Simulation summary

Q: What does r2SCAN give for Mo4Nb5Ti2 (space group C2/m)?
A: The nearest neighbours (Nb–Mo) is 2.67 Å and the nearest neighbours (Ti–Mo) is 2.70 Å.

Q: What does r2SCAN give for Ga8ZnMg2 (space group P4/mmm)?
A: The nearest neighbours (Zn–Ga) is 2.64 Å, the nearest neighbours (Ga–Ga) is 2.86 Å and the nearest neighbours (Mg–Ga) is 2.90 Å.

Q: What does r2SCAN give for IrBa3KO6 (space group R-3c)?
A: The nearest neighbours (Ir–O) is 2.01 Å, the nearest neighbours (K–O) is 2.61 Å and the nearest neighbours (Ba–O) is 2.72 Å.

Task: estimate the r2SCAN result for La3Pt8Ge (space group R3m).
Answer: nearest neighbours (Pt–Ge) 2.49 Å, nearest neighbours (Pt–Pt) 2.68 Å and nearest neighbours (La–Pt) 3.00 Å

Task: estimate the r2SCAN result for AuLa4NaO8 (space group Cmmm).
Answer: nearest neighbours (Au–O) 1.99 Å, nearest neighbours (Na–O) 2.15 Å and nearest neighbours (La–O) 2.41 Å

Task: estimate the r2SCAN+U result for IrCuTeO6 (space group C2/c).
Answer: nearest neighbours (Te–O) 1.94 Å, nearest neighbours (Ir–O) 1.96 Å and nearest neighbours (Cu–O) 2.02 Å

Task: estimate the r2SCAN result for ordered YIn2.5Ga0.5 (space group Pbam).
Answer: nearest neighbours (Y–Ga) 3.14 Å and nearest neighbours (In–In) 3.19 Å

Task: estimate the r2SCAN result for full-Heusler Ni2HfSn (space group Fm-3m).
Answer: nearest neighbours (Ni–Hf) 2.70 Å and nearest neighbours (Ni–Sn) 2.70 Å

Task: estimate the r2SCAN+rVV10 result for C15H12BrFN2O4 (space group P1).
Answer: nearest neighbours (C–H) 1.08 Å, nearest neighbours (O–N) 1.21 Å, nearest neighbours (C–F) 1.37 Å, nearest neighbours (C–C) 1.39 Å and nearest neighbours (C–Br) 1.90 Å

Q: What does r2SCAN+rVV10 give for SnKSbTe3 (space group P2_1/m)?
A: The nearest neighbours (Sn–Te) is 2.86 Å, the nearest neighbours (Sb–Te) is 2.95 Å and the nearest neighbours (K–Te) is 3.54 Å.

Q: What does r2SCAN+rVV10 give for La2YSnN (space group P4/mmm)?
A: The nearest neighbours (Y–N) is 2.41 Å, the nearest neighbours (La–N) is 2.55 Å and the nearest neighbours (La–Sn) is 3.50 Å.

Q: What does r2SCAN+rVV10 give for CdCuAgGeSe4 (space group I-4)?
A: The nearest neighbours (Cu–Se) is 2.39 Å, the nearest neighbours (Ge–Se) is 2.39 Å, the nearest neighbours (Ag–Se) is 2.61 Å and the nearest neighbours (Cd–Se) is 2.67 Å.

Task: estimate the r2SCAN result for Ga2Zn3Zr3 (space group Cmcm).
Answer: nearest neighbours (Zn–Ga) 2.46 Å and nearest neighbours (Zr–Zn) 2.81 Å

Q: What does r2SCAN give for CaCuAs (space group P-6m2)?
A: The nearest neighbours (Cu–As) is 2.37 Å and the nearest neighbours (Ca–Cu) is 3.15 Å.

Task: estimate the r2SCAN result for InPt3Mg2Y3 (space group Amm2).
Answer: nearest neighbours (Mg–Pt) 2.69 Å, nearest neighbours (Pt–In) 2.79 Å and nearest neighbours (Y–Pt) 2.98 Å

Q: What does r2SCAN give for AgAu4Zn (space group C2/m)?
A: The nearest neighbours (Au–Zn) is 2.84 Å and the nearest neighbours (Ag–Au) is 2.85 Å.